Calculated properties

Formula  Symmetry  Functional  Volume of the conventional unit cell (hexagonal axes) [Å³]  Number of formula units Z
C1 Mo1 Si1 Ta1  No. 160  DFT (r2SCAN)  162.7  3